formula  space group  method  remark  result
Ca2TiO4  Pnma  r²SCAN with HSE06 band edges  only lower bounds  p-type doping limit above the VBM 1.06 eV; n-type Fermi-level limit below the conduction band edge -0.03 eV
K2Ge(IO3)6  R-3, #148  r²SCAN with HSE06 band edges  -  p-type doping limit above the VBM 1.29 eV; n-type Fermi-level limit below the conduction band edge 1.48 eV
Mg3As2  Ia-3  r²SCAN with HSE06 band edges  -  p-type doping limit above the VBM 0.57 eV; n-type Fermi-level limit below the conduction band edge -0.54 eV
majindeite (Mg2Mo3O8)  -  r²SCAN with HSE06 band edges  only lower bounds  p-type doping limit above the VBM 0.55 eV; n-type Fermi-level limit below the conduction band edge -0.31 eV
BiRuSe  P21/c  r²SCAN with HSE06 band edges  -  p-type doping limit above the VBM -0.11 eV; n-type Fermi-level limit below the conduction band edge -0.59 eV
Tm6UO12  R-3  r²SCAN with HSE06 band edges  only lower bounds  p-type doping limit above the VBM 1.48 eV; n-type Fermi-level limit below the conduction band edge -0.11 eV
Cu2ScGaO4  P-3m1, #164  r²SCAN with HSE06 band edges  -  p-type doping limit above the VBM -0.53 eV; n-type Fermi-level limit below the conduction band edge 1.13 eV
chalcopyrite silver gallium ditelluride  -  r²SCAN+rVV10 with HSE06 band edges  -  p-type doping limit above the VBM -0.29 eV; n-type Fermi-level limit below the conduction band edge 0.53 eV
Cu2Ga2SeS3  C2  r²SCAN with HSE06 band edges  -  p-type doping limit above the VBM -0.24 eV; n-type Fermi-level limit below the conduction band edge 0.65 eV
hexagonal tungsten bronze-type aluminium trifluoride  -  r²SCAN with HSE06 band edges  only lower bounds  p-type doping limit above the VBM -0.02 eV
pseudocubic Si3P4  P-43m, #215  r²SCAN with HSE06 band edges  -  p-type doping limit above the VBM 0.15 eV; n-type Fermi-level limit below the conduction band edge -1.60 eV